Calculated properties

We ran r2SCAN on cubic K2PaWO6 (No. 225) and found that its energy above hull (E_hull) is 64 meV atom⁻¹, its atomisation energy per atom is 6.10 eV atom⁻¹, its D(EF) is 0.43 per eV per atom, its Sommerfeld parameter γ from the bare DOS at EF is 10.0 mJ/(mol K²), its mass density is 6.84 g/cm³ and its ΔHf (incl. SOC) is -2.801 eV atom⁻¹.

We ran r2SCAN on tetragonal Nb7W (No. 139) and found that its energy above hull (E_hull) is 7 meV atom⁻¹, its atomisation energy per atom is 6.63 eV atom⁻¹, its D(EF) is 1.21 per eV per atom, its Sommerfeld parameter γ from the bare DOS at EF is 22.72 mJ/(mol K²), its mass density is 9.78 g/cm³ and its ΔHf (incl. SOC) is -0.004 eV atom⁻¹.

When Ru6ZnSi5 (Immm) is calculated with r2SCAN, the energy above hull (E_hull) is 0.0 meV atom⁻¹, the atomisation energy per atom is 5.81 eV atom⁻¹, the D(EF) is 0.21 per eV per atom, the Sommerfeld parameter γ from the bare DOS at EF is 6.0 mJ/(mol K²) and the mass density is 9.04 g/cm³.

We ran r2SCAN on tetragonal HfTiZn (No. 129) and found that its energy above hull (E_hull) is 9 meV atom⁻¹, its atomisation energy per atom is 4.35 eV atom⁻¹, its D(EF) is 0.88 per eV per atom, its Sommerfeld parameter γ from the bare DOS at EF is 6.18 mJ/(mol K²), its mass density is 9.08 g/cm³ and its ΔHf (incl. SOC) is -0.183 eV atom⁻¹.

When orthorhombic Nb3Mo2Rh (No. 65) is calculated with r2SCAN, the energy above hull (E_hull) is 12 meV atom⁻¹, the atomisation energy per atom is 6.24 eV atom⁻¹, the D(EF) is 0.54 per eV per atom, the Sommerfeld parameter γ from the bare DOS at EF is 7.68 mJ/(mol K²) and the mass density is 9.66 g/cm³.

When orthorhombic CsNpSeF2 (No. 63) is calculated with r²SCAN+rVV10, the energy above hull (E_hull) is 66 meV atom⁻¹, the atomisation energy per atom is 4.96 eV atom⁻¹, the D(EF) is 0.04 per eV per atom, the Sommerfeld parameter γ from the bare DOS at EF is 0.45 mJ/(mol K²), the mass density is 6.29 g/cm³ and the ΔHf (incl. SOC) is -2.890 eV atom⁻¹.

We ran r2SCAN on tetragonal Sr2PtAuN (No. 123) and found that its energy above hull (E_hull) is 33 meV atom⁻¹, its atomisation energy per atom is 4.29 eV atom⁻¹, its D(EF) is 0.37 per eV per atom, its Sommerfeld parameter γ from the bare DOS at EF is 4.30 mJ/(mol K²), its mass density is 8.67 g/cm³ and its ΔHf (incl. SOC) is -0.779 eV atom⁻¹.

We ran r2SCAN on cubic NbNiCuZn (No. 216) and found that its energy above hull (E_hull) is 44 meV atom⁻¹, its atomisation energy per atom is 4.25 eV atom⁻¹, its D(EF) is 0.35 per eV per atom, its Sommerfeld parameter γ from the bare DOS at EF is 3.28 mJ/(mol K²) and its mass density is 8.81 g/cm³.